{"compound": "MgCsH₃", "space_group": "Pm3̄m", "system": "carriers: holes", "method": "a model fitted to full electron-phonon transport (PBEsol, on bands fitted to HSE06's)", "maximum p-type power factor (direction-averaged, from a model fitted to full matrix elements) [μW/(cm K²)]": 33}
{"compound": "BiAuRa₂", "space_group": "Fm3̄m", "system": "carriers: holes", "method": "a model fitted to full electron-phonon transport (PBEsol, on bands fitted to HSE06's, with spin-orbit coupling)", "maximum p-type power factor (direction-averaged, from a model fitted to full matrix elements) [μW/(cm K²)]": 29}